Formula	Space group	Method	Unit cell volume (hexagonal axes) [Å³]	Number of formula units Z
LiNbSe3	R-3	DFT-PBEsol	646.8	6